Compound, Space group, Theory, Enthalpy of formation [eV per atom]
MnPd14Au, "P4/mmm, #123", DFT (r2SCAN), -0.11